First-principles data

According to r2SCAN, Li4LaNi2N3 [R-3m] has a unit cell volume (hexagonal axes, Z = 3) of 369.6 Å³ and a volume per atom of 12.32 Å³.
According to SCAN+rVV10, Os2B3 [P63/mmc] has a cell volume (10 atoms) of 94.41 Å³.